rhombohedral Rb2HgZrCl6 [R-3, #148] by r2SCAN+rVV10 → ΔE_hull 103 meV per atom, cohesive energy per atom 3.64 eV per atom, mass density 3.51 g/cm^3, formation energy E_f calculated with spin–orbit coupling (SOC) -2.002 eV per atom
cubic ZnRh5S8 [F-43m, #216] by r²SCAN → ΔE_hull 62 meV per atom, cohesive energy per atom 4.35 eV per atom, mass density 5.69 g/cm^3
orthorhombic Sr3BiAs [Pmmn, #59] by r2SCAN+rVV10 → ΔE_hull 0.0 meV per atom, cohesive energy per atom 3.53 eV per atom, mass density 5.06 g/cm^3, formation energy E_f calculated with spin–orbit coupling (SOC) -1.229 eV per atom
rhombohedral MgCr3(SO4)6 [R3, #146] by r2SCAN+U → ΔE_hull 13 meV per atom, mass density 2.96 g/cm^3
monoclinic (H3O)2GeF6·2H2O [P21/c, #14] by r2SCAN+rVV10 → ΔE_hull 0.0 meV per atom, cohesive energy per atom 3.73 eV per atom, mass density 2.33 g/cm^3
trigonal Cs3Sc(AsO4)2 [P-3m1, #164] by r²SCAN → ΔE_hull 0.0 meV per atom, cohesive energy per atom 4.63 eV per atom, mass density 4.78 g/cm^3
monoclinic NaNi(SO4)F·2H2O [P21/m, #11] by r2SCAN+U → ΔE_hull 0.0 meV per atom, mass density 2.90 g/cm^3
triclinic MnFe(BO3)2 [P-1, #2] by r2SCAN+U → ΔE_hull 10 meV per atom, mass density 4.20 g/cm^3